With PET-OMAD-S (machine-learned potential), we obtain for BaO₆W₂ in P3̄1m, No. 162 a cell volume V of 136.5 Å³ and a number of formula units Z of 1.
With GGA-PBEsol, we obtain for Ag₂SrTe₂ in C2/c, No. 15 a cell volume V of 599.2 Å³ and a number of atoms in the cell of 20.
Calculations on Ag₆BiIn₈Sb in Cm, No. 8 with PET-MAD-S 1.6 (machine-learned potential) yield a cell volume V (Z = 2) of 758.7 Å³.
With r²SCAN, we obtain for InMgPd₂ in P4/mmm, No. 123 a cell volume V of 66.54 Å³, a number of formula units Z of 1 and a volume per atom of 16.64 Å³.